First-principles data

Crystal	Symmetry	Method	Result
Ba3CaCu6La2O13	Cm	DFT (r2SCAN)	elastic constant (C46) -0.7 GPa
Rh2IrGe4	C2/m	DFT (r2SCAN)	elastic constant (C11) 212 GPa; elastic constant (C12) 98.9 GPa; elastic constant (C13) 78.0 GPa; elastic constant (C22) 162 GPa; elastic constant (C23) 117 GPa; elastic constant (C33) 246 GPa
Cs2Pt3S4	Fmmm	r2SCAN+rVV10	elastic constant (C44) 12.6 GPa; elastic constant (C55) 7.2 GPa; elastic constant (C66) 14.4 GPa
C30H20Co2N6O8	P-1	r2SCAN+rVV10	elastic constant (C11) 58.2 GPa; elastic constant (C12) 7.6 GPa; elastic constant (C13) 11.6 GPa; elastic constant (C22) 37.1 GPa; elastic constant (C23) 9.2 GPa; elastic constant (C33) 27.2 GPa